DFT results

La2MnRuO6 (R-3) | r2SCAN+U | largest site-resolved magnetic moment: 4.04 Bohr magnetons | saturation magnetisation μ_0M_s: 0.28 T | energy by which FM order is favored over the best competing order: -83 meV per magnetic atom